At the r2SCAN + SOC level, hole transport in As1 Mg1 P1 Si1 [No. 9] shows a highest power factor over relaxation time (300 K) of 28 ×10¹⁰ W/(m K² s), a highest power factor over relaxation time (600 K) of 52 ×10¹⁰ W/(m K² s) and a highest power factor over relaxation time (900 K) of 62 ×10¹⁰ W/(m K² s).
At the HSE06 + SOC level, electrons in the conduction band of cubic yttrium sesquioxide shows a highest power factor over relaxation time (300 K) of 2.9 ×10¹⁰ W/(m K² s), a highest power factor over relaxation time (600 K) of 7.9 ×10¹⁰ W/(m K² s) and a highest power factor over relaxation time (900 K) of 14 ×10¹⁰ W/(m K² s).
At the r2SCAN+U level, Cu2Mn3O8 [C2/m] shows an energy above hull of 13 meV/atom and a density of 5.33 g/cm³. Experiment gives it a density of 5.23 g/cm³ (monoclinic, single crystal, directly measured density, not X-ray).
According to r2SCAN+rVV10, As2 Ge1 Rb2 Se6 [No. 147] has an energy above hull of 43 meV/atom, a cohesive energy of 3.14 eV/atom and a density of 4.57 g/cm³.
According to HSE, O1 Sc2 Se2 [No. 72] has a calculated band gap of 0.57 eV.
According to r²SCAN, Co1 Mn3 [No. 123] (remark: metallic, and in good metals electrons carry most of the heat) has a bulk over shear modulus of 1.46, a longitudinal sound speed of 5.29 km/s, a transverse sound speed of 3.17 km/s, a mean sound speed of 3.50 km/s, a Debye temperature of 444 K and a minimum lattice thermal conductivity of 1.2 W/(m K).
According to GGA-PBEsol, LiLa2AgO2S2 [P-4m2] has a lowest optical phonon at the zone centre (negative if imaginary) of 59.20 cm⁻¹, a mean electronic relative permittivity of 6.319, a long-wavelength refractive index (mean over directions) of 2.514 and a birefringence (extraordinary less ordinary index) of -0.088.
According to r²SCAN, Bi1 Cr1 F1 O4 [No. 12] has a hole mass (at 7° from [101]) of 1.2 m_e, a hole mass (at 12° from [10−1]) of 4.3 m_e and a hole mass (along b) of 8.0 m_e.
According to r²SCAN, orthorhombic lead hafnium oxide [No. 55] (at 300 K) has a median free path (heat carriers) of 1.1 nm, a median speed (heat carriers) of 1.7 km/s and a median lifetime (heat carriers) of 0.88 ps.
According to r2SCAN shifted to the HSE06 gap, Mn1 S6 Sn3 [No. 11] has a calculated onset above band gap of 0.11 eV, an onset of direct absorption at 10 per μm of 1.84 eV, a direct absorption at 589 nm of 14 per μm and an efficiency of an ideal solar cell 0.5 μm thick by direct absorption of 29.5 %.
According to r²SCAN, Au1 Ir2 Zr1 [No. 123] (+2% uniaxial strain along [001]) has a mean transverse strain of -0.667 %.
At the r²SCAN level, Al1 Cu2 S2 Se1 [No. 9] shows a bulk modulus of 82 GPa.